First-principles data

zircon ErVO₄, T = 600 K by DFT (r2SCAN) => grain-interior phonon thermal conductivity parallel to a at 100 nm grain size 2.9 W m⁻¹ K⁻¹, b-axis κ_ph within one 100 nm crystallite 2.9 W m⁻¹ K⁻¹, grain-interior phonon thermal conductivity parallel to c at 100 nm grain size 3.9 W m⁻¹ K⁻¹
Cd(OH)F (space group P63mc) by r2SCAN+rVV10 => electron DOS mass 0.39 m₀, DOS effective mass m_d* for holes 4.92 m₀, smallest vertical gap to the next band up among states near the conduction band edge 2.21 eV, smallest principal value of the conduction-band effective mass tensor 0.36 m₀, effective electron mass m_n* in the direction of largest mass 0.47 m₀, magnitude of the exchange splitting of the conduction band edge 0.00 eV
RbSbClF₃ (space group #2) by DFT (r2SCAN) => average Bader charge of Rb 0.92 e, average Bader charge of Sb 2.11 e, average Bader charge of Cl -0.73 e, average Bader charge of F -0.76 e
CuIn₃P₂S₂ (space group #115) by DFT (r2SCAN) => formation enthalpy -0.50 eV per atom